Calculated properties

crystal & space group & method & result \\
\hline
SnMgSSe & P$\bar{4}$m2, tetragonal & PET-OMAD-S (machine-learned potential) & cell volume (Z = 2) 235.2 Å³ \\
SrCaHf2O6 & I-42m & r²SCAN & unit cell volume 265.6 Å³; number of formula units Z 2 \\
Hf$_{9}$Zr & P$\bar{6}$m2, hexagonal & PET-MAD-S 1.6 (machine-learned potential) & cell volume 226.2 Å³; number of formula units Z 1 \\
TiZr$_{2}$N & Immm, orthorhombic & HSE & volume of the unit cell 133.6 Å³; number of atoms in the cell 8 \\
Ba$_{3}$MoO$_{6}$ & P2$_{1}$/c, monoclinic & r²SCAN & unit cell volume 337.8 Å³; number of atoms in the cell 20 \\
CsIr$_{2}$P$_{2}$ & I4/mmm, tetragonal & r²SCAN & unit cell volume (10 atoms) 224.7 Å³; volume per atom 22.47 Å³ \\
Ag$_{2}$PbSnCl$_{6}$ & R3, rhombohedral & PET-MAD-S 1.6 (machine-learned potential) & cell volume V (hexagonal axes) 842.6 Å³; number of atoms in the cell 30 \\
NaCaMgAlS4 & Pc & r²SCAN & volume of the conventional unit cell 387.2 Å³; number of atoms in the cell 16; volume per atom 24.20 Å³ \\
Ti5Rh6Sn6 & R-3m & r²SCAN & unit cell volume (hexagonal axes) 966.4 Å³; number of atoms in the cell 51; volume per atom 18.95 Å³ \\
AuCu$_{2}$Sn & F$\bar{4}$3m, cubic & SevenNet-l3i5 (machine-learned potential) & unit cell volume (16 atoms) 264.5 Å³; volume per atom 16.53 Å³ \\
Zr$_{3}$Ga$_{7}$ & C2/m, monoclinic & GGA-PBEsol & volume of the unit cell (20 atoms) 342.8 Å³; volume per atom 17.14 Å³ \\
RbTl$_{2}$AlF$_{6}$ & Immm, orthorhombic & r²SCAN & cell volume (Z = 2) 360.0 Å³; volume per atom 18.00 Å³ \\